AgRh2HfMg2 in P4/mmm by GGA-PBEsol => unit-cell volume 99.00 Å³, number of formula units Z 1
Li2MgSnSe3S in Pc by GGA-PBEsol => conventional cell volume 395.6 Å³, number of atoms in the cell 16, volume per atom 24.72 Å³
Sn2BaO5 in P212121 by r2SCAN meta-GGA => cell volume V (32 atoms) 472.3 Å³
cubic Na3SbSe4 in I-43m by HSE06 hybrid DFT => conventional cell volume (Z = 2) 422.8 Å³
Pd5YSb in P4/mmm by DFT-LDA => cell volume 120.1 Å³, number of atoms in the cell 7
TiSiO4 in F-43m by GGA-PBE => cell volume 502.6 Å³, number of atoms in the cell 24
Pb5Ge2S5Se2 in R3m by r2SCAN meta-GGA => unit cell volume (hexagonal axes, Z = 3) 1080 Å³, volume per atom 25.71 Å³
PdGe in P4/nmm by MACE-MPA-0 (machine-learned potential) => cell volume V 63.80 Å³, number of formula units Z 2